DFT results

Formula, Symmetry, System, Functional, Lowest optical-branch frequency at the BZ center (negative for an imaginary mode) [cm-1]
rhombohedral PdPt2Bi2, R-3m, under biaxial strain of -1% in the (0001) plane, r2SCAN meta-GGA, 77.85